First-principles data

According to r2SCAN meta-GGA, amorphous W59Cu41 (remark: a learned potential made the glass) has a Kubo–Greenwood ρ_dc at 300 K of 154 μΩ cm.

According to HSE06 hybrid DFT, Pb4Zr3TiO12 [No. 1] has a computed electronic band gap E_g with SOC included of 3.70 eV.

According to optB88-vdW, WAlS4 [No. 65] has an enthalpy of formation of -0.77 eV per atom.

At the r²SCAN+rVV10 level, BaSr3Pd [No. 31] shows an ω_p of 1.70 eV, a Fermi-surface rms average of v_F of 2.87 ×10⁵ m/s, a product of electrical resistivity ρ and carrier mean free path λ of 53.1 ×10⁻¹⁶ Ω m², a max. plasma freq. of 2.06 eV and a resistivity scaling figure of merit ρλ for the best axis of 36.9 ×10⁻¹⁶ Ω m².

At the r2SCAN meta-GGA level, Ir5CuGa6 [No. 10] shows a NN Ir–Ga separation of 2.52 Å and a NN Cu–Ga separation of 2.62 Å.

According to HSE06 hybrid DFT, a Lu_Bi center in Bi2O2Te [No. 139] (substituted fraction x = 1/10) has a computed largest E_g near the Fermi energy of 0.582 eV and a computed energy gap between occupied and unoccupied states of 0.582 eV.

At the r2SCAN meta-GGA level, FeCuZn [I4mm] shows a wavelength of the reflectance dip of 410 nm and a reflectivity at the dip of 42 %.

At the r2SCAN meta-GGA level, Ba4LuPt3O12 [No. 12] shows a N(E_F) with SOC of 0.45 per eV per atom.

At the r2SCAN meta-GGA level, WAl [P-6m2] shows an average volume per atom of 15.4 A^3/atom.

At the r2SCAN meta-GGA level, PdPt3Ag2 [P-3m1] shows a bulk elastic modulus of 195 GPa.

At the r²SCAN shifted to the HSE06 gap level, Ba3HfTi2O9 [No. 164] shows a long-wavelength refractive index of 2.19, a high-frequency dielectric constant of 4.82, an index of refraction n for 589 nm light of 2.27, a static electronic birefringence of 0.002, a birefringence value (Δn) at λ = 589 nm of 0.002 and a reciprocal dispersive power of 22.

According to CCSD(T) embedded in RPA+, As hopping between interstitial positions in In2O3 (bixbyite, charge state +3) (remark: this method missed its lab check) has an energy barrier for migration in three dimensions of 1.64 eV.